Formula & Symmetry & Functional & Remark & Energy relative to the composition-weighted average of Ba2TiSnO6 and Ca2TiSnO6 in their Fm-3m forms [meV per atom] \\
\hline
SnTiCaBaO6 & F-43m, No. 216 & HSE06 & doubtful: the cell and its end members may not have kept one structure & 13.18 \\